{"formula": "ferroelectric orthorhombic HfO2", "case": "silicon interstitial (Si_i), optimal growth conditions for forming the defect", "xc": "r2SCAN with HSE06 band edges", "formation energy with Fermi level at valence band top (charge -3) [eV]": 21.74, "formation energy with Fermi level at valence band top (charge -4) [eV]": 26.44}
{"formula": "WZr3N6", "sg": "Cmc21, No. 36", "xc": "r2SCAN", "rms displacement at 298 K (Zr, a) [Å]": 0.059, "rms displacement at 298 K (Zr, b) [Å]": 0.064, "rms displacement at 298 K (Zr, c) [Å]": 0.059, "rms displacement at 298 K (W, a) [Å]": 0.058, "rms displacement at 298 K (W, b) [Å]": 0.053, "rms displacement at 298 K (W, c) [Å]": 0.049}